With PBEsol, we obtain for the (010) surface of K2PdS2 (Cmc21) (11.5 Å film) a surface ionization energy of 3.10 eV.
Calculations on orthorhombic LaMnN2(100) surface (Pmmn) (LaMnN2-terminated, with LaMnN2 beneath, from the bulk band edges) with r²SCAN yield a surface ionization energy of 2.82 eV.